First-principles data

Task: estimate the derived from AMSET without the carriers' screening of phonons (r2SCAN's bands fitted to HSE06's, with spin-orbit coupling), and from the phonons' Boltzmann equation (r2SCAN+rVV10) result for Cd5Ga2Se8 [I-4m2].
Answer: n-type zT_max at 600 K with κ_lat extrapolated from 300 K 0.129

Q: What does derived from AMSET without the carriers' screening of phonons (r2SCAN's bands fitted to HSE06's, with spin-orbit coupling), and from the phonons' Boltzmann equation (r2SCAN) give for SrZnB₂O₅ [C2]?
A: The n-type zT_max at 600 K with κ_lat extrapolated from 300 K is 0.054.

Q: What does derived from AMSET without the carriers' screening of phonons (r2SCAN's bands fitted to HSE06's, with spin-orbit coupling), and from the phonons' Boltzmann equation (r2SCAN+rVV10) give for ZnPtO₃ [R3̄]?
A: The n-type zT_max at 600 K with κ_lat extrapolated from 300 K is 0.099.